PBEsol+DMFT predicts that tetragonal FeGaAl (P4₂/mmc) (remark: not the ground state) has an electronic specific-heat coefficient γ of 21.942 mJ/(mol K²).